Compound, Symmetry, Functional, Heat capacity at constant pressure at 300 K by a learned potential [J/(mol K)], experiment
YbCrN₂, R3̄m, "PET-OMat, quasi-harmonic to first order, at constant pressure (on a structure that the potential relaxed and DFT didn't)", 79.6, -
CaCu2S2, P-3m1, "a learned potential, quasi-harmonic to first order, at constant pressure, on a structure that the potential relaxed and DFT didn't", 120.0, -
NdGdB₂O₆, P2₁/m, "a learned potential, quasi-harmonic to first order, at constant pressure, on a structure that the potential relaxed and DFT didn't", 168, -
Na₂AgBi, Cmcm, "PET-OMAD, quasi-harmonic to first order, at constant pressure (on a structure that the potential relaxed and DFT didn't)", 101.6, -
LaB₂C₄, Cc, "a learned potential, quasi-harmonic to first order, at constant pressure, on a structure that the potential relaxed and DFT didn't", 83.3, -
Na₂Pd₃Ge₅, Ibam, "a learned potential, quasi-harmonic to first order, at constant pressure, on a structure that the potential relaxed and DFT didn't", 244, -
Pd₂In₃Pb, Pmma, "a learned potential, quasi-harmonic to first order, at constant pressure, on a structure that the potential relaxed and DFT didn't", 150.0, -
half-Heusler HfCoSb, -, "PET-OMAD, quasi-harmonic to first order, at constant pressure (on a structure that the potential relaxed and DFT didn't)", 71.4, -
TbPdIn, P6̄2m, "a learned potential, quasi-harmonic to first order, at constant pressure, on a structure that the potential relaxed and DFT didn't", 74.4, -
Pd2Cu3Cd4In, P4/mmm, "a learned potential, quasi-harmonic to first order, at constant pressure, on a structure that the potential relaxed and DFT didn't", 251, -
K₃BaBiTe, P6̄m2, "a learned potential, quasi-harmonic to first order, at constant pressure, on a structure that the potential relaxed and DFT didn't", 157.2, -
γ-LiFeO₂, I4₁/amd, "a learned potential, quasi-harmonic to first order, at constant pressure, on a structure that the potential relaxed and DFT didn't", 78.0, LiFeO2 (phase not stated): heat capacity 19.81 cal/(mol K) (298.15 K)
LiCu₂Ga₄, P4/mmm, "a learned potential, quasi-harmonic to first order, at constant pressure, on a structure that the potential relaxed and DFT didn't", 171.5, -
MgHfSi, P4/nmm, "a learned potential, quasi-harmonic to first order, at constant pressure, on a structure that the potential relaxed and DFT didn't", 68.4, -
HgCdP₄N₈, P4̄, "PET-OMAD, quasi-harmonic to first order, at constant pressure (on a structure that the potential relaxed and DFT didn't)", 216, -
MoNiP₂, P6₃/mmc, "a learned potential, quasi-harmonic to first order, at constant pressure, on a structure that the potential relaxed and DFT didn't", 86.4, -